- ordered AgGa0.5Al0.5S2 (#82), (1 0 1) surface, S-terminated, with Ga beneath, from the bulk band edges: HSE06 CBM depth below vacuum 4.08 eV
- IrO2 (#136), S_O defect, substituted fraction x = 1/16: MACE-MPA-0 (machine-learned potential) substitutional energy 2.06 eV
- Sc2InGe2 (P4/mbm), (210) surface: r²SCAN E_surf 0.78 J/m^2
- BrSSb (#62): GGA-PBEsol ΔE_f -0.46 eV atom⁻¹
- Ba2O4Pa (#55), (0 1 0) surface: r²SCAN work function φ 1.94 eV
- C13H15BrNO5Re (#2): r²SCAN+rVV10 mean Bader basin volume V_Bader of N 12.3 Å³, mean Bader basin volume V_Bader of H 6.2 Å³, mean Bader basin volume V_Bader of Re 14.1 Å³, mean Bader basin volume V_Bader of C 9.7 Å³, mean Bader basin volume V_Bader of O 16.9 Å³, mean Bader basin volume V_Bader of Br 39.8 Å³
- ordered Ba0.5Sr0.25Ca0.25O2 (#71): GGA-PBEsol (remark: doubtful) harmonic average of the effective mass of holes over crystal directions 2.497 m₀
- CaCoPdSi2 (#119): r²SCAN magnetic moment 0.00 Bohr magnetons per atom